Na3Pr(BO3)2 (P21/c) by r²SCAN shifted to the HSE06 gap -> principal index of refraction at λ = 589 nm with vibration direction 61° from c 1.65, refractive index nb at 589 nm 1.67, index of refraction at 29° to the a-axis for a wavelength of 589 nm 1.67
rhombohedral Be17 Ta2 (R-3m), neutral Be-on-Ta antisite (Be_{Ta}), 38-atom simulation cell by r2SCAN meta-GGA -> electronic density of states near the Fermi level (within about 0.4 eV) 0.145 states/eV per atom